At the r2SCAN+rVV10 level, Cu3GeTe4 (space group Pmn21) shows a principal component of the electric field gradient at the germanium site of -0.50 ×10²¹ V/m², a Ge quadrupolar asymmetry parameter η_Q of 0.52, a magnitude of the Ge quadrupole coupling constant of 2.39 MHz and a frequency of the uppermost Ge NQR line of 0.389 MHz.
At the r2SCAN+rVV10 level, Pd2AuBr6 (space group C2/m) shows a formation energy per atom of -0.23 eV/atom.
At the r2SCAN and r2SCAN+rVV10 level, TeSe (space group P1) (remark: signs depend on the cell's orientation) shows a purely electronic Pockels coefficient r11 of -7.89 pm/V, a purely electronic Pockels coefficient r62 of 6.09 pm/V, a purely electronic Pockels coefficient r21 of 5.84 pm/V, a purely electronic Pockels coefficient r22 of 0.86 pm/V, a purely electronic Pockels coefficient r63 of -1.05 pm/V and a purely electronic Pockels coefficient r23 of -0.04 pm/V.
According to DFT-r2SCAN, NbRuSi2 (space group Pbam) (elements: metals) has a minimum swap energy ΔE_swap over pairs of unlike atoms of 2.17 eV.
According to r2SCAN+rVV10, Rb2PtI2Cl4 (space group I4/mmm) has a formation energy per atom of -1.32 eV/atom.
According to DFT-r2SCAN, GdFe4B (space group P6/mmm) has an Im ε_inter at ħω = 3 eV of 15 and an Im ε_inter at ħω = 5 eV of 6.8.
According to r2SCAN+DMFT at 600 K with a fixed double counting, paramagnetic, CoNi8 (space group Cmcm) (double counting: fixed, bands: r2scan, kelvin: 600) has a DMFT gap in the paramagnetic phase of 0.0 eV, a largest persistent on-site moment along one axis in the paramagnetic DMFT solution of 1.03 μ_B and a maximum instantaneous local moment along a single axis (DMFT) of 1.67 μ_B.
According to the RPA on formation and cohesion (on r2SCAN's orbitals), Zr2(CN2)N2 (space group Immm) (remark: from hcp Zr) has a formation energy E_f at the RPA level of -1.07 eV/atom.